First-principles data

We ran DFT-r2SCAN on Cs₂URu₃O₁₂ (R3̄m, rhombohedral) and found that its electronic density of states at the Fermi level N(EF) is 0.22 per eV per atom. We ran DFT-r2SCAN on CaIrAl₂ (Pnma, orthorhombic) and found that its electronic density of states at the Fermi level N(EF) is 0.21 per eV per atom. We ran DFT-r2SCAN on CeNiSn₃ (Cmmm, orthorhombic) and found that its electronic density of states at the Fermi level N(EF) is 0.35 per eV per atom. When TaVFe₂ (P4/mmm, tetragonal) is calculated with DFT-r2SCAN, the electronic density of states at the Fermi level N(EF) is 0.81 per eV per atom. We ran r2SCAN+rVV10 on Ca₃GaSb₃ (Pnma, orthorhombic) and found that its electronic density of states at the Fermi level N(EF) is 0.008 per eV per atom. When Fe₂Ni₅Rh (Pbam, orthorhombic) is calculated with DFT-r2SCAN, the electronic density of states at the Fermi level N(EF) is 0.43 per eV per atom. We ran DFT-r2SCAN on Sr₂YScS₄ (P2/m, monoclinic) and found that its electronic density of states at the Fermi level N(EF) is 0.40 per eV per atom.